Calculated properties

Formula	Symmetry	System	Functional	(001) surface energy γ for the lowest-energy termination at the bismuth-rich limit [J/m^2]	Work function Φ of the lowest-energy (001) surface termination at the Bi-rich limit [eV]
BiGa2As	P-4m2	face: (0 0 1), rich: Bi	r2SCAN+rVV10	0.62	5.00